Simulation summary

Q: What does r2SCAN+rVV10 give for C₆H₁₀Cl₂N₂O (P1̄, #2)?
A: The bulk modulus is 18 GPa.

Q: What does MACE-MPA-0 (machine-learned potential) give for PbCdSnS₃ (P3m1, #156)?
A: The bulk modulus is 56 GPa.

Q: What does r2SCAN give for ZrAu₂Zn (Fm3̄m, #225)?
A: The bulk modulus is 146 GPa.

Task: estimate the r2SCAN+rVV10 result for C₆H₁₂N₂O₄Sn (C2/c, #15).
Answer: bulk modulus 10 GPa